Calculations on KTiI3 (P1) with r2SCAN+U+rVV10 yield a mh* (∥ a) of 21 m_0. With r2SCAN with HSE06 band edges, we obtain for C on N's site in Sr3WN4 (Pmn21) (site 4b at 0.2 0.69 0.55) (remark: further charges may be stable) a (+3/+1) thermodynamic transition level above the valence band edge of 0.60 eV, a (+3/+1) thermodynamic transition level below the conduction band edge of 2.53 eV, a (+1/0) thermodynamic transition level above the valence band edge of 0.71 eV, a (+1/0) thermodynamic transition level below the conduction band edge of 2.42 eV, a (0/-1) thermodynamic transition level above the valence band edge of 1.58 eV and a (0/-1) thermodynamic transition level below the conduction band edge of 1.54 eV. Calculations on the Va_Sr defect in SrMgZnF6 (P-31c) with r2SCAN with HSE06 band edges (remark: further charges may be stable) yield an E_ZPL (electron capture, initial charge -1) of 4.86 eV, a reorganization energy for electron capture by the q = -1 defect of 1.69 eV, an avg. phonon energy (e⁻ capture at q = -1) of 62 meV, a lower limit on the Huang–Rhys factor for electron capture by a center of charge -1 of 27.3, a classical barrier height Eb for radiationless electron capture at defect charge -1 of 1.48 eV and a luminescence band maximum for radiative capture of an electron by the defect with charge -1 of 3.17 eV. With HSE06, we obtain for ZnGa2O4 (R-3) a calculated direct band gap of 4.06 eV and a calculated Eg (with SOC) of 4.06 eV. With r2SCAN, we obtain for eta-Nb3Fe3N (Fd-3m) a mean atoms-in-molecules (AIM) charge on Nb of 1.00 e, a mean atoms-in-molecules (AIM) charge on Fe of -0.40 e and a mean atoms-in-molecules (AIM) charge on N of -1.79 e. With PBEsol, we obtain for Mn8CN (Fm-3m) (remark: doubtful) an average volume per atom of 10.1 A^3/atom. Calculations on Ag5MgSbO6 (P-31c) with r2SCAN yield a maximum polar-mode LO frequency ωLO of 637 cm^-1. With r2SCAN, we obtain for Cu2Cr3HfS8 (Pmna) a net magnetization of 0.38 T and a spin polarization P at the Fermi energy of 72 %.